Calculated properties

r2SCAN predicts that Mg3Ag12Al (P4/mmm) has a colour CIELAB (L*) of 91, a colour CIELAB (a*) of 9, a colour CIELAB (b*) of 20 and a colour CIELAB (C*) of 22.
r2SCAN predicts that Zr<sub>6</sub>CBi (R-3) has a colour CIELAB (L*) of 77, a colour CIELAB (a*) of -1, a colour CIELAB (b*) of 1 and a colour CIELAB (C*) of 2.
r2SCAN gives Nb2MoRu (P4/mmm) a colour CIELAB (L*) of 84, a colour CIELAB (a*) of 0.00, a colour CIELAB (b*) of 4 and a colour CIELAB (C*) of 4.
r2SCAN predicts that Hf<sub>2</sub>Rh<sub>3</sub>In (P-3m1) has a colour CIELAB (L*) of 67, a colour CIELAB (a*) of 1, a colour CIELAB (b*) of -5 and a colour CIELAB (C*) of 5.
r2SCAN predicts that Pd<sub>3</sub>Sb<sub>2</sub>S<sub>2</sub> (I2<sub>1</sub>3) has a colour CIELAB (L*) of 77, a colour CIELAB (a*) of 2, a colour CIELAB (b*) of 3 and a colour CIELAB (C*) of 3.
r2SCAN predicts that NiPtAl2 (P4/mmm) has a colour CIELAB (L*) of 76, a colour CIELAB (a*) of -4, a colour CIELAB (b*) of 6 and a colour CIELAB (C*) of 7.
r2SCAN predicts that Mg<sub>2</sub>RhSi<sub>2</sub> (C2/m) has a colour CIELAB (L*) of 74, a colour CIELAB (a*) of 4, a colour CIELAB (b*) of -1 and a colour CIELAB (C*) of 4.
r2SCAN predicts that YPd6Ge (P4/mmm) has a colour CIELAB (L*) of 81, a colour CIELAB (a*) of -1, a colour CIELAB (b*) of 1 and a colour CIELAB (C*) of 2.